First-principles data

crystal; symmetry; system; method; remark; result
Tl3TaSe3S; R3m; -; r2SCAN+rVV10; -; "principal component of the electric field gradient at the thallium site -12.3 ×10²¹ V/m²; EFG asymmetry parameter η at the Tl site 0.19; principal component of the electric field gradient at the tantalum site -2.41 ×10²¹ V/m²; EFG asymmetry parameter η at the Ta site 0.00; absolute value of the nuclear quadrupole coupling constant of tantalum 185 MHz; highest nuclear quadrupole resonance frequency of tantalum 39.6 MHz"
YBiO3; R3c; Bi on Y's site; HSE06; further charges may be stable; "transition level (0/2+) above E_v 1.27 eV; transition level (0/2+) below E_c 3.03 eV"